- Ag2 Al2 Zn1 (space group C2/c): DFT-r2SCAN unit-cell volume (Z = 4) 319.8 Å³
- SrLaPS (space group R3m): TM cell volume V (hexagonal axes, 12 atoms) 329.7 Å³